Calculated properties

Calculations on SrAu4In [F-43m] with PET-OMat-S (machine-learned potential) yield a lowest optical phonon at the zone centre (negative if imaginary) of 26.18 cm⁻¹.
With HSE06+D3(BJ), we obtain for XeC2O4F2 [C2/m] a lowest optical phonon at the zone centre (negative if imaginary) of 55.18 cm⁻¹.
Calculations on wurtzite zinc sulfide [P63mc] (+4.5% shear strain between [1-100] and [0001]) with PET-OMat-S+D3(BJ) (machine-learned potential) yield a lowest optical phonon at the zone centre (negative if imaginary) of 68.55 cm⁻¹.
Calculations on wurtzite magnesium telluride (+1.5% biaxial strain in the (0001) plane, other dimensions held) with HSE12s yield a lowest optical phonon at the zone centre (negative if imaginary) of 44.22 cm⁻¹.
With r²SCAN, we obtain for Ba4BiSbO8 [Cmmm] a lowest optical phonon at the zone centre (negative if imaginary) of -84.58 cm⁻¹, a mean electronic relative permittivity of 4.448 and a long-wavelength refractive index (mean over directions) of 2.109.
With PBEsol, we obtain for L21 MnPd2In a lowest optical phonon at the zone centre (negative if imaginary) of 119.8 cm⁻¹.
Calculations on NaTl2TaO4 [Cm] with SevenNet-l3i5 (machine-learned potential) yield a lowest optical phonon at the zone centre (negative if imaginary) of 35.39 cm⁻¹.
Calculations on LaInSe2 [P21] with PBE0 yield a lowest optical phonon at the zone centre (negative if imaginary) of 24.23 cm⁻¹.
Calculations on Rb2CdF2Cl2 [I4/mmm] with WC yield a lowest optical phonon at the zone centre (negative if imaginary) of 52.96 cm⁻¹.
Calculations on TiNi2 [Cmcm] (+1% uniaxial strain along [010]) with PBEsol yield a lowest optical phonon at the zone centre (negative if imaginary) of 125.2 cm⁻¹.
With rVV10, we obtain for LiSr2AgO4 [P4/mmm] (+3% uniaxial strain along [001], other dimensions held) a lowest optical phonon at the zone centre (negative if imaginary) of 84.96 cm⁻¹.
Calculations on SrFeCoSi2 [I-4m2] (+1.5% biaxial strain in the (001) plane) with PET-OMat-S (machine-learned potential) yield a lowest optical phonon at the zone centre (negative if imaginary) of 142.9 cm⁻¹.
Calculations on CdHgBe4S6 [P3m1] with PBEsol yield a lowest optical phonon at the zone centre (negative if imaginary) of 21.41 cm⁻¹.
Calculations on KMgRhH6 [F-43m] with r²SCAN yield a lowest optical phonon at the zone centre (negative if imaginary) of -89.50 cm⁻¹, a mean electronic relative permittivity of 4.005, a long-wavelength refractive index (mean over directions) of 2.001 and a birefringence (extraordinary less ordinary index) of 0.000.
With PBEsol, we obtain for MgHfCu4Zn2 [P4/mmm] a lowest optical phonon at the zone centre (negative if imaginary) of 22.64 cm⁻¹.
Calculations on Nb4InSiC2 [P-6m2] with PBEsol yield a lowest optical phonon at the zone centre (negative if imaginary) of 77.27 cm⁻¹, a resistivity from phonons at 300 K (in the basal plane) of 19.18 μΩ cm, a resistivity from phonons at 300 K (along c) of 74.54 μΩ cm, an electron-phonon coupling constant λ of 0.305 and an electrons' mean free path at 300 K of 7.357 nm.
With HISS, we obtain for Au2Pt [Immm] (on the lattice of Rh2Pt) a lowest optical phonon at the zone centre (negative if imaginary) of 129.1 cm⁻¹.
With r²SCAN, we obtain for Ti2PtNiGe2 [R3m] a lowest optical phonon at the zone centre (negative if imaginary) of 111.4 cm⁻¹, a mean electronic relative permittivity of 19.17 and a long-wavelength refractive index (mean over directions) of 4.379.
Calculations on ordered InP0.6As0.4 [Imm2] with r²SCAN yield a lowest optical phonon at the zone centre (negative if imaginary) of 49.52 cm⁻¹, a mean lattice thermal conductivity at 300 K of 30.38 W/(m K) and a mean lattice thermal conductivity at 300 K with a single isotope of each element of 30.46 W/(m K).
With r²SCAN, we obtain for Co2PdPt5 [I4/mmm] (-1.2% uniaxial strain along [001]) a lowest optical phonon at the zone centre (negative if imaginary) of 65.54 cm⁻¹.
With r²SCAN, we obtain for Si4C3Ge [P-43m] (at 6 GPa) (remark: metallic, and in good metals electrons carry most of the heat; the lattice part leaves out scattering by electrons, so may be too high) a lowest optical phonon at the zone centre (negative if imaginary) of 213.4 cm⁻¹, a mean lattice thermal conductivity at 300 K of 82.49 W/(m K) and a mean lattice thermal conductivity at 300 K with a single isotope of each element of 97.36 W/(m K).
With r²SCAN, we obtain for Zr2RhHg [P4/mmm] (remark: doubtful: it relaxed to a cell whose proportions differ from the given one's by over 8%) a lowest optical phonon at the zone centre (negative if imaginary) of 67.18 cm⁻¹.
Calculations on LiZn2ScSe4 [I-42m] (at 1 GPa) with HSE06 yield a lowest optical phonon at the zone centre (negative if imaginary) of 69.17 cm⁻¹.
With rVV10, we obtain for Mn3Te4 [R-3m] a lowest optical phonon at the zone centre (negative if imaginary) of 35.29 cm⁻¹.
Calculations on B6P2AsSb3 [P3m1] (-2.4% biaxial strain in the (10-10) plane, other dimensions held) with r²SCAN yield a lowest optical phonon at the zone centre (negative if imaginary) of 65.76 cm⁻¹.
Calculations on InGa2Al3As6 [P3m1] (+4.5% biaxial strain in the (0001) plane) with PET-OMAD-S+D3(BJ) (machine-learned potential) yield a lowest optical phonon at the zone centre (negative if imaginary) of 32.69 cm⁻¹.
With PBEsol, we obtain for CdPtH6 [R-3] a lowest optical phonon at the zone centre (negative if imaginary) of -30.79 cm⁻¹.
With MACE-MPA-0 (machine-learned potential), we obtain for Mg3IrGa3Ge2 [P-62m] a lowest optical phonon at the zone centre (negative if imaginary) of 76.41 cm⁻¹.
Calculations on LiBSe2 [I-42d] with BLYP yield a lowest optical phonon at the zone centre (negative if imaginary) of 94.29 cm⁻¹, a mean electronic relative permittivity of 5.971, a long-wavelength refractive index (mean over directions) of 2.444 and a birefringence (extraordinary less ordinary index) of 0.053.
With PBEsol, we obtain for K3ClBr2 [P-3m1] (at 1 GPa) a lowest optical phonon at the zone centre (negative if imaginary) of 63.45 cm⁻¹, a mean electronic relative permittivity of 2.612, a long-wavelength refractive index (mean over directions) of 1.616 and a birefringence (extraordinary less ordinary index) of -0.003.
With PBEsol, we obtain for TiNb5 [Cmmm] (at 10 GPa) a lowest optical phonon at the zone centre (negative if imaginary) of 115.0 cm⁻¹.
Calculations on ZrAl3-type Pd3In with r²SCAN yield a lowest optical phonon at the zone centre (negative if imaginary) of 100.3 cm⁻¹.